Computed values

Formula & Space group & Theory & Result \\
\hline
tetragonal Au$_3$Zr$_2$Mg & P4/mmm, No. 123 & hybrid DFT (HSE06) & unit cell volume (Z = 1) 113.6 Å³ \\
orthorhombic FeBaF$_4$ & Cmc2$_1$, No. 36 & PBE+U & unit cell volume (24 atoms) 383.8 Å³ \\
W5RhIr4 & P4/mmm & DFT (r2SCAN) & unit cell volume 148.4 Å³; number of atoms in the cell 10 \\
rhombohedral YNaSe$_2$ & R-3m, No. 166 & PET-OMAD-S (machine-learned potential) & unit cell volume (hexagonal axes) 299.6 Å³; number of formula units Z 3; volume per atom 24.96 Å³ \\
monoclinic SnBaO$_2$ & P2$_1$/c, No. 14 & DFT (r2SCAN) & unit cell volume (16 atoms) 316.8 Å³ \\
monoclinic PuLiBr$_5$ & C2/c, No. 15 & r2SCAN+U & unit cell volume (Z = 4) 1011 Å³ \\
cubic Cs$_4$SeS$_4$ & P-43m, No. 215 & PET-MAD-S 1.6 (machine-learned potential) & unit cell volume 340.1 Å³; number of atoms in the cell 9; volume per atom 37.79 Å³ \\
cubic W$_3$Ta & Pm-3n, No. 223 & revPBE & unit cell volume (Z = 2) 136.6 Å³ \\